DFT results

SnPb3F4Br4 (space group Cm) / rVV10 / conventional cell volume (24 atoms) 644.9 Å³
Pd7Al (space group I4/mmm) / MEAM (force field) / conventional cell volume (16 atoms) 228.8 Å³ / volume per atom 14.30 Å³
VTa2NbN4 (space group P3m1) / PBE / volume of the unit cell (Z = 1) 100.4 Å³ / volume per atom 12.54 Å³
SnSe2 (space group P42/mnm) / MACE-MPA-0 (machine-learned potential) / cell volume (6 atoms) 169.7 Å³
BiSbSeTe2 (space group P2_1/m) / PBE+D3(BJ) / unit cell volume (10 atoms) 307.7 Å³
TlScSe2 (space group P6_3/mmc) / r2SCAN / conventional cell volume (Z = 2) 211.2 Å³ / volume per atom 26.40 Å³
PbGe (space group F-43m) / r2SCAN / unit cell volume (8 atoms) 255.3 Å³
NbTeSe (space group P3m1) / vdW-DF3-opt2 / cell volume V 145.9 Å³ / number of atoms in the cell 6